First-principles data

Crystal & Symmetry & Method & Result \\
\hline
Li2V6O13 & C2/m & HSE06 hybrid DFT & maximum magnitude of the atomic-sphere moment μ(V) 0.95 μB \\
Tl3Cd2NiF9 & P-3m1 & HSE06 hybrid DFT & maximum magnitude of the atomic-sphere moment μ(Ni) 1.76 μB \\
hexagonal TcK$_6$P$_4$ & P6$_3$mc & HSE06 hybrid DFT & maximum magnitude of the atomic-sphere moment μ(Tc) 0.57 μB \\
orthorhombic Ni$_4$CaO$_6$ & Cmcm & HSE06 hybrid DFT & maximum magnitude of the atomic-sphere moment μ(Ni) 1.49 μB; maximum magnitude of the atomic-sphere moment μ(O) 0.13 μB \\